Formula; Space group; System; Method; Result
Mo2SiTeSe5; P2; -; r²SCAN+rVV10 with independent particles and HSE06's gap; "variation of the optical absorption onset with polarisation 0.83 eV; ε_∞ (IPA) 9.00; photovoltaic efficiency limit for an absorber thickness of 500 nm 27.4 %; α at λ = 589 nm 8.88 per μm"
BaY2(SeO3)4; P-1; gap: HSE06, wavelength: 589, thickness: 500; r²SCAN with independent particles and HSE06's gap; "variation of the optical absorption onset with polarisation 0.21 eV; α at λ = 589 nm 0.00 per μm; photovoltaic efficiency limit for an absorber thickness of 500 nm 0.0 %; ε_∞ (IPA) 3.08; V_d 41.3"
Ba8Cr7SbF40; P1; gap: own, wavelength: 589, thickness: 500; r²SCAN+U with independent particles and r²SCAN+U's gap; "variation of the optical absorption onset with polarisation 1.62 eV; α at λ = 589 nm 0.00 per μm; photovoltaic efficiency limit for an absorber thickness of 500 nm 0.3 %; ε_∞ (IPA) 2.67; V_d 43.6"